{"formula": "K2PbBe2F8", "sg": "R-3m", "xc": "r2SCAN+rVV10", "unit cell volume (hexagonal axes) [Å³]": 506.2, "number of atoms in the cell": 39}
{"formula": "Cu3 Rh1", "sg": "I4/mmm", "xc": "DFT-r2SCAN", "unit cell volume (8 atoms) [Å³]": 97.53, "volume per atom [Å³]": 12.19}